{"compound": "silver indium gallium telluride (Ag2InGaTe4)", "space_group": "Ama2", "method": "LDA", "volume of the conventional unit cell [Å³]": 983.4, "number of atoms in the cell": 32, "volume per atom [Å³]": 30.73}